formula, space group, theory, interband ε_2 averaged over 800–2500 nm
Hf4ZnC2, "Cmcm, orthorhombic", r2SCAN, 25
Ni8Sn, "I4/mmm, tetragonal", r2SCAN, 41
Mg6NiAu5, "Cmmm, orthorhombic", r2SCAN, 27
La2Pt6AlB, "I4mm, tetragonal", r2SCAN, 36